Computed values

We ran HSE06+BSE on Br3F (space group Cmc21) (at 2 GPa) and found that its E_b^exc of the direct-exciton ground state is 1.218 eV and its lowest optically allowed excitonic transition energy is 2.376 eV.
We ran HSE06+BSE on triclinic C4H20B4Cl2N2O6 (space group P-1) (at 0.5 gigapascals) and found that its E_b^exc of the direct-exciton ground state is 2.385 eV, its lowest optically allowed excitonic transition energy is 3.642 eV and its index of refraction at 589 nm (excitons included) is 1.687.